{"formula": "TaNb3C2N2", "sg": "P3m1", "xc": "HSE12+SOC", "volume of the conventional unit cell [Å³]": 87.64, "number of atoms in the cell": 8}
{"formula": "C14 Laves phase ScTc2", "sg": "P63/mmc", "xc": "r2SCAN meta-GGA", "conventional cell volume [Å³]": 201.3, "number of formula units Z": 4}
{"formula": "Al3BP4", "sg": "P-43m", "xc": "r2SCAN+SOC", "unit cell volume (8 atoms) [Å³]": 145.2}
{"formula": "Ti2W2N3", "sg": "I4/mmm", "xc": "DFT (PBEsol)", "volume of the conventional unit cell [Å³]": 147.2, "number of atoms in the cell": 14, "volume per atom [Å³]": 10.51}
{"formula": "Mg2Ti3O8", "sg": "P6_3mc", "xc": "r2SCAN+rVV10", "unit cell volume [Å³]": 280.0, "number of formula units Z": 2}
{"formula": "K2WNCl5", "sg": "I4mm", "xc": "r2SCAN+U+rVV10", "volume of the conventional unit cell (Z = 2) [Å³]": 447.8}
{"formula": "Te3Se3", "sg": "R3", "xc": "r2SCAN meta-GGA", "volume of the unit cell (hexagonal axes, 18 atoms) [Å³]": 588.1}
{"formula": "TaTiMoRh", "sg": "P4mm", "xc": "PET-OMat-S (machine-learned potential)", "unit cell volume (Z = 1) [Å³]": 63.93, "volume per atom [Å³]": 15.98}
{"formula": "PrAg2In", "sg": "Fm-3m", "xc": "r2SCAN meta-GGA", "cell volume (16 atoms) [Å³]": 361.6}
{"formula": "Zr3Ni5", "sg": "Cmcm", "xc": "r2SCAN meta-GGA", "volume of the conventional unit cell (32 atoms) [Å³]": 472.0}
{"formula": "In3AlP2As2", "sg": "Cm", "xc": "PET-OMat-S (machine-learned potential)", "unit-cell volume [Å³]": 421.5, "number of formula units Z": 2}
{"formula": "GdAl22O34", "sg": "P-1", "xc": "r2SCAN meta-GGA", "conventional cell volume (57 atoms) [Å³]": 609.3, "volume per atom [Å³]": 10.69}
{"formula": "Cs2NiF5", "sg": "P4/mmm", "xc": "r2SCAN meta-GGA", "cell volume V [Å³]": 166.8, "number of atoms in the cell": 8}
{"formula": "ZnAl4TcS8", "sg": "Cm", "xc": "r2SCAN+rVV10", "cell volume (56 atoms) [Å³]": 985.6, "volume per atom [Å³]": 17.60}
{"formula": "UP2Se6", "sg": "P4_2/m", "xc": "r2SCAN+rVV10", "unit cell volume [Å³]": 508.1, "number of atoms in the cell": 18, "volume per atom [Å³]": 28.23}
{"formula": "CuAlSnSe4", "sg": "Imma", "xc": "DFT (PBEsol)", "unit cell volume [Å³]": 615.4, "number of formula units Z": 4}
{"formula": "Fe5Pt4Ni", "sg": "Pmmm", "xc": "PET-OMat-S (machine-learned potential)", "conventional cell volume [Å³]": 128.8, "number of formula units Z": 1, "volume per atom [Å³]": 12.88}
{"formula": "HfGa7", "sg": "Fm-3m", "xc": "OFR2", "volume of the conventional unit cell [Å³]": 542.6, "number of formula units Z": 4, "volume per atom [Å³]": 16.95}
{"formula": "Cd2SbVAs4", "sg": "Pmm2", "xc": "DFT (PBEsol)", "unit cell volume (8 atoms) [Å³]": 210.6}
{"formula": "Co2FeCu7", "sg": "Pm", "xc": "EAM (force field)", "cell volume V (Z = 1) [Å³]": 116.9}
{"formula": "Sr2ScTaO6", "sg": "I4/m", "xc": "DFT (PBE)", "unit cell volume [Å³]": 267.6, "number of formula units Z": 2}
{"formula": "Ba6Ti4O13(O2)", "sg": "P4/nmm", "xc": "r2SCAN+rVV10", "volume of the unit cell [Å³]": 706.0, "number of atoms in the cell": 50}
{"formula": "Pt2SiS2", "sg": "Pbcn", "xc": "r2SCAN meta-GGA", "volume of the unit cell (20 atoms) [Å³]": 341.8}
{"formula": "OsZn16Sn15Sb16P16", "sg": "P1", "xc": "r2SCAN+rVV10", "unit cell volume [Å³]": 1667, "number of atoms in the cell": 64}